DFT results

Task: estimate the diffusion Monte Carlo on cohesion (with LDA's fixed nodes, against r²SCAN) result for orthorhombic LiClO4 in Pnma, #62.
Answer: correction by diffusion Monte Carlo to the cohesive energy -0.16 eV per atom

Q: What does diffusion Monte Carlo on cohesion (with LDA's fixed nodes, against r²SCAN) give for parawollastonite (CaSiO3)?
A: The correction by diffusion Monte Carlo to the cohesive energy is -0.06 eV per atom.

Q: What does diffusion Monte Carlo on cohesion (with LDA's fixed nodes, against r²SCAN) give for orthorhombic SiSe in Pnma, #62?
A: The correction by diffusion Monte Carlo to the cohesive energy is -0.01 eV per atom.